First-principles data

Formula  Symmetry  Case  Theory  Result
Ba4MgSb3O12  Im-3m, #229  -  DFT (r2SCAN)  energy above hull 41 meV/atom; cohesive energy 5.01 eV/atom; states at Fermi level 0.08 per eV per atom; unenhanced Sommerfeld coefficient 3.6 mJ/(mol K²); density 6.65 g/cm³; formation energy with spin-orbit coupling -2.420 eV/atom
Y2ScNi9  R-3m  at 6 GPa  PBEsol+DMFT  electronic heat capacity coefficient γ 40.81 mJ/(mol K²)